First-principles data

DFT (PBE) predicts that CaCu2Si2 (I4/mmm, #139) has a unit cell volume (Z = 2) of 165.2 Å³. r²SCAN+rVV10 predicts that SnGeSe2 (Cm, #8) has a volume of the unit cell (16 atoms) of 481.4 Å³.